Computed values

With vdW-DF2, we obtain for LuCo3B2 [P6/mmm] a m_spin(Co) of 0.00 μ_B.